DFT results

r2SCAN+rVV10 gives AsBBaS4 in Pnma a B/G of 2.29, a P-wave velocity V_P of 3.87 km s⁻¹, a speed of sound (transverse waves) of 2.03 km s⁻¹, an average speed of sound of 2.27 km s⁻¹, a characteristic Debye temperature Θ of 233 K and an amorphous limit of the lattice thermal conductivity of 0.52 W/m-K.
r2SCAN+SOC predicts that positive charge carriers (holes) in AlBiO3 in R3m has a S at carrier concentration 1e+18 cm⁻³ and T = 300 K of 548 uV/K, a S at carrier concentration 1e+19 cm⁻³ and T = 300 K of 352 uV/K, a S at carrier concentration 1e+20 cm⁻³ and T = 300 K of 170 uV/K and a S at carrier concentration 1e+21 cm⁻³ and T = 300 K of 71 uV/K.
r2SCAN+rVV10 gives Pb4SnS5 in I4/mmm a density-of-states mass of conduction electrons of 0.39 mₑ, an effective density of states at the conduction band edge at 300 K of 6.2e+18 cm⁻³, an energy offset of the second conduction band from the first of 0.21 eV, a hole effective mass m_p* of 0.16 mₑ, a hole DOS mass m_dh of 0.35 mₑ and an effective density of states in the valence band at 300 K of 5.1e+18 cm⁻³.
DFT-r2SCAN predicts that a (001)-oriented Ca4Cu3Pt surface in Pmm2 has a r²SCAN adsorption energy E_ads of molecularly adsorbed CO2 of -2.38 eV.
DFT-r2SCAN predicts that a (100)-oriented CoGa5U surface in P4/mmm (outermost layer UCoGa2, subsurface 3 Ga and, on the other side, outermost layer 3 Ga, subsurface UCoGa2) has an average surface energy of 1.46 J m-2 and an average tensile surface stress (τ_11 + τ_22)/2 of 1.2 N/m.
DFT-r2SCAN predicts that Hg3Ni6TaV2 in Cmmm has a Debye temperature (elastic) of 296.7 K.
r2SCAN+rVV10 gives Ca2BN in C2/m a N_3d(E_F) of Ca in states/(eV·Ca atom) of 0.27, a N_2p(E_F) of B in states/(eV·B atom) of 0.19 and a N_2p(E_F) of N in states/(eV·N atom) of 0.098.
DFT-r2SCAN gives PdRhTe in P2_1/m a width of the hyperbolic region of 0.00 eV and an absorptive part ε_2 of the interband dielectric function averaged from 800 to 2500 nm of 27.
DFT-r2SCAN predicts that HfIrScZn in F-43m has a Re(ε) at 633 nm of -0.59 and an imaginary permittivity ε″ at 633 nm of 12.
r2SCAN with hybrid band edges gives ZrO2 in contact with InGaAs2 (remark: a learned potential made the glass; this method failed its lab check) a conduction-edge offset (insulator minus the semiconductor) of 2.335 eV and a valence-edge offset (barrier for holes from the semiconductor into the insulator) of 2.592 eV.
DFT-r2SCAN predicts that Al3Mn2Nb3 in Immm has a compression modulus of 122 GPa.
DFT-HSE06 predicts that interstitial Br in amorphous Si3N4 (mean over sites) (remark: this method missed its lab check in oxides; a learned potential made the glass) has a vertical (Franck–Condon) +1 → 0 transition level above the VBM of 3.33 eV, a vertical defect level below E_c, charge state +1 to 0 of 0.89 eV, a vertical (Franck–Condon) 0 → -1 transition level above the VBM of 2.51 eV and a vertical defect level below E_c, charge state 0 to -1 of 1.71 eV.
DFT-r2SCAN gives GeSe2Sn2Te in P3m1 (remark: doubtful) a m_h* (harmonic average over directions) of 0.154 mₑ.
SevenNet-l3i5 (machine-learned potential) predicts that BaBi2O6Pd in R3 has a lowest zone-center optical phonon frequency (negative if imaginary) of 71.12 cm⁻¹.
DFT-PBEsol predicts that Cs3FO4Se in P-43m has a conduction-band effective mass of 0.57 mₑ.
DFT-r2SCAN predicts that MnNaO8Se2 in C2/m has a Mn quadrupolar coupling constant C_Q (absolute value) of 47.4 MHz, a maximum manganese nuclear quadrupole resonance (NQR) frequency of 14.2 MHz, an electric field gradient V_zz at Se of -6.39 ×10²¹ V/m² and a Se-site field-gradient asymmetry parameter of 0.98.
DFT-r2SCAN predicts that Pa2O4F in R-3m has a Pa-site μ_spin magnitude (incl. SOC) of 0.28 μ_B and a total spin magnetization with SOC of 0.71 μB per formula unit.
r2SCAN+U gives B2FeGeO6 in P-1 a vibrational free energy at 50 K of 104 meV per atom, a vibrational free energy at 100 K of 103 meV per atom, a vibrational free energy at 200 K of 99 meV per atom, a vibrational free energy at 298 K of 88 meV per atom, a vibrational free energy at 600 K of 28 meV per atom and a vibrational free energy at 1000 K of -102 meV per atom.
r2SCANh gives Ni4O8Sr in R-3m a highest magnetic moment on any atom of 1.69 μ_B, a μ_0M of 0.00 T and an energy by which FM order is favored over the best competing order of -4 meV per magnetic atom.
DFT-HSE06 gives PrPt3B in P4mm a Seebeck coefficient along a at zero doping and T = 300 K of 1 uV/K, a Seebeck coefficient along a at zero doping and T = 600 K of 2 uV/K, a Seebeck coefficient along a at zero doping and T = 900 K of 4 uV/K, a c-axis Seebeck coefficient α_c (undoped, T = 300 K) of -1 uV/K, a c-axis Seebeck coefficient α_c (undoped, T = 600 K) of -3 uV/K and a c-axis Seebeck coefficient α_c (undoped, T = 900 K) of -5 uV/K.
DFT-PBEsol gives Cd2InO8Sc3 in R-3m an average volume per atom of 13 Å³/atom.
HSE06+SOC predicts that holes in Mg3WO6 in R-3 (remark: The holes are so heavy that they may hop rather than move in bands, which the calculation assumes) has a S at carrier concentration 1e+18 cm⁻³ and T = 600 K of 814 uV/K, a S at carrier concentration 1e+19 cm⁻³ and T = 600 K of 615 uV/K, a S at carrier concentration 1e+20 cm⁻³ and T = 600 K of 416 uV/K and a S at carrier concentration 1e+21 cm⁻³ and T = 600 K of 214 uV/K.
r2SCAN+U gives Ca2CoO6Sb in P2_1/c an rms displacement of Sb along the a axis at 298 K of 0.054 Å, a √⟨u_b²⟩ of Sb at 298 K of 0.054 Å, a u_rms,∥c(Sb, 298 K) of 0.054 Å, an rms displacement of O along the a axis at 298 K of 0.079 Å, a √⟨u_b²⟩ of O at 298 K of 0.080 Å and a u_rms,∥c(O, 298 K) of 0.081 Å.
DFT-PBEsol predicts that CaPRh in I4_1md has an average volume per atom of 19 Å³/atom.